Compound & Symmetry & Method & Result \\
\hline
trigonal Ni$_2$CuAl$_2$ & P3m1 & SevenNet-l3i5 (machine-learned potential) & volume of the unit cell (10 atoms) 134.7 Å³; volume per atom 13.47 Å³ \\
tetragonal KTcP & P4/nmm & r²SCAN+rVV10 & volume of the unit cell 161.1 Å³; number of atoms in the cell 6 \\
rhombohedral Na$_9$Fe$_4$Mo$_5$O$_{24}$(PO$_4$) & R3m & r²SCAN+U & volume of the unit cell (hexagonal axes) 1846 Å³; number of formula units Z 3 \\
cubic ordered Mg$_{0.75}$Hg$_{0.25}$Te & P$\bar{4}$3m & DFT-LDA & volume of the unit cell (8 atoms) 259.6 Å³ \\
Al4TeSeS2 & P3m1 & MACE-MPA-0+D3(BJ) (machine-learned potential) & volume of the unit cell 199.6 Å³; number of atoms in the cell 8 \\
tetragonal La$_2$ZnO$_2$Te$_2$ & P4$_2$/nmc & r²SCANh & volume of the unit cell 331.4 Å³; number of atoms in the cell 14 \\
orthorhombic Cs$_3$P$_{11}$ & Pbcn & HSE06 hybrid DFT & volume of the unit cell 1924 Å³; number of atoms in the cell 56 \\
orthorhombic lithium gallium diselenide & Pna2$_1$ & revPBE+D3 & volume of the unit cell (16 atoms) 358.2 Å³ \\
monoclinic Ba$_3$Ga$_4$Ge$_2$ & C2/m & r2SCAN meta-GGA & volume of the unit cell 506.3 Å³; number of atoms in the cell 18 \\
tetragonal LaMg$_2$GaO$_5$ & I4/mcm & r2SCAN meta-GGA & volume of the unit cell (Z = 4) 416.2 Å³; volume per atom 11.56 Å³ \\
tetragonal TaTi$_3$Ge$_2$ & I4mm & PET-OMAD-S (machine-learned potential) & volume of the unit cell (Z = 2) 189.6 Å³; volume per atom 15.80 Å³ \\
tetragonal thulium nickel borocarbide & I4/mmm & rev-vdW-DF2 & volume of the unit cell (Z = 2) 126.7 Å³ \\